Computed values

Q: What does HSE06 give for Fe3 Hf1 Sb2 Ti1 (P1)?
A: The density ρ is 10.02 g/cm³, the average nearest-neighbor distance ⟨dNN⟩ is 2.530 Å, the lattice parameter a is 7.262 Å, the lattice parameter b is 7.312 Å and the lattice constant c is 7.317 Å.

Task: estimate the v2-sregTM result for kotulskite (PdTe) (-0.75% [0001] uniaxial strain).
Answer: electronic density of states near the Fermi level (within about 0.2 eV) 0.529 states/eV per atom

Task: estimate the r2SCAN result for Mo1 Ni2 Rh1 (Pmm2).
Answer: bare intraband plasma frequency ħω_p 3.25 eV, minimum unscreened plasma energy over polarizations 2.96 eV, position of the lowest plasmon resonance 23.20 eV, solar absorptance αs (opaque) 34 %, fraction of daylight transmitted by a 10-nm-thick film 8 % and hyperbolic window width 0.00 eV

Task: estimate the r²SCAN+U result for O7 Sr2 U2 (Imma).
Answer: E_hull 3 meV per atom and density ρ 7.14 g/cm³

Task: estimate the r2SCAN result for B1 Ni2 Rh1 Sc1 (P4/mmm).
Answer: rigidity modulus 37.1 GPa, Young's modulus (Y) 104 GPa, Poisson's ratio 0.41, density ρ 7.41 g/cm³ and K 186 GPa

Q: What does r2SCAN give for Ag1 O8 Rb1 S2 (P-1)?
A: The E_hull is 17 meV per atom, the cohesion energy is 4.00 eV per atom and the density ρ is 3.60 g/cm³.

Q: What does r2SCAN give for Al10 Ru2 Sr1 (Cmcm)?
A: The 44 component of the elastic stiffness tensor in Voigt notation is 70.5 GPa, the 55 component of the elastic stiffness tensor in Voigt notation is 70.4 GPa and the 66 component of the elastic stiffness tensor in Voigt notation is 59.5 GPa.

Q: What does r²SCAN with spin–orbit coupling give for electrons in cotunnite HfO2 (Pnma)?
A: The Seebeck coefficient (1e+18 cm⁻³ doping, 600 K) is -580 μV/K, the Seebeck coefficient (1e+19 cm⁻³ doping, 600 K) is -382 μV/K, the Seebeck coefficient (1e+20 cm⁻³ doping, 600 K) is -192 μV/K and the Seebeck coefficient (1e+21 cm⁻³ doping, 600 K) is -54 μV/K.

Task: estimate the r2SCAN result for C15 LuCo2.
Answer: density of states at the Fermi level 1.10 per eV per atom

Task: estimate the r2SCAN result for PdTi3S6 (R-3).
Answer: bare intraband plasma frequency ħω_p 1.84 eV, minimum unscreened plasma energy over polarizations 1.60 eV, position of the lowest plasmon resonance 20.72 eV, solar absorptance αs (opaque) 58 %, fraction of daylight transmitted by a 10-nm-thick film 40 % and hyperbolic window width 0.00 eV

Q: What does HSE06 with spin–orbit coupling give for Ag1 Cu1 Sn1 Te4 Zn1 (I-4)?
A: The intrinsic carrier concentration at 300 K is 3.5e+16 cm⁻³, the intrinsic carrier concentration at 600 K is 1.6e+18 cm⁻³ and the intrinsic carrier concentration at 900 K is 8e+18 cm⁻³.

Q: What does r2SCAN give for Heusler Ni2NbGa (Fm-3m)?
A: The bare intraband plasma frequency ħω_p is 3.94 eV, the position of the lowest plasmon resonance is 16.87 eV, the solar absorptance αs (opaque) is 49 %, the fraction of daylight transmitted by a 10-nm-thick film is 21 % and the mean ε2 over 800–2500 nm (interband only, no Drude term) is 25.

Q: What does HSE06 give for Ni1 Pd2 Ti1 (P4/mmm) (at 9 GPa) (remark: without LO-TO splitting)?
A: The highest optical phonon frequency at Γ is 254 cm⁻¹.

Q: What does r²SCAN+rVV10 give for the (10-12) surface plane of Ag1 Bi1 Ca1 (P6_3mc) (outermost layer Bi, subsurface Ag and 2 Ca)?
A: The WF is 4.18 eV.

Task: estimate the r²SCAN+U result for Ni1 O12 Te4 (P1).
Answer: E_hull 108 meV per atom, density ρ 6.06 g/cm³ and formation enthalpy with spin-orbit coupling -1.006 eV per atom

Q: What does r²SCAN with HSE06's shift give for a-GeAsS (atomic ratio Ge:As:S = 31:15:54) (remark: a learned potential made the glass)?
A: The n(1550 nm) is 2.522.

Q: What does r2SCAN give for Ga1 In2 Rh2 (Immm)?
A: The 450 nm reflectance is 37 %, the 550 nm reflectance is 44 %, the 633 nm reflectance is 52 % and the 650 nm reflectance is 53 %.

Q: What does r²SCAN+rVV10 give for Gd1 I2 S2 Sc1 (Pmm2)?
A: The b-axis electron effective mass is 0.92 m_e, the electron effective mass along the a axis is 1.7 m_e and the electron effective mass me* along the c direction is 14 m_e.

Q: What does r2SCAN give for Ir1 Ru1 Sc1 Sn1 (F-43m)?
A: The lightness (L*) is 75, the redness (a*) is 6, the color parameter b* is 6 and the chroma (C*ab) is 8.

Task: estimate the r2SCAN result for Hf2Rh2Zn (Immm) (remark: doubtful: two programs disagree under PBEsol).
Answer: reflectivity at 589 nm 48.12 %, refractive index n (λ = 589 nm) 2.822 and extinction coefficient κ (λ = 589 nm) 2.674

Q: What does r2SCAN give for In1 Mg2 Sn2 (P4/mbm)?
A: The magnesium electric field gradient (Vzz) is 0.55 ×10²¹ V/m², the asymmetry parameter of the electric field gradient at Mg is 0.16, the modulus of the magnesium nuclear quadrupole coupling e²Qq/h is 2.65 MHz, the highest ν_NQR(Mg) is 0.790 MHz, the indium electric field gradient (Vzz) is -5.69 ×10²¹ V/m² and the asymmetry parameter of the electric field gradient at In is 0.00.

Q: What does r2SCAN give for HfZrCu2Si4 (P4mm)?
A: The density of states at the Fermi level is 0.35 per eV per atom.

Q: What does r2SCAN give for K2AgGaF6 (Fm-3m)?
A: The E_hull is 12 meV per atom, the cohesion energy is 3.94 eV per atom and the density ρ is 3.99 g/cm³.

Q: What does r2SCAN give for LuTa3O9 (P21/m)?
A: The lutetium electric field gradient (Vzz) is -8.40 ×10²¹ V/m², the asymmetry parameter of the electric field gradient at Lu is 0.69, the modulus of the lutetium nuclear quadrupole coupling e²Qq/h is 709 MHz and the highest ν_NQR(Lu) is 144 MHz.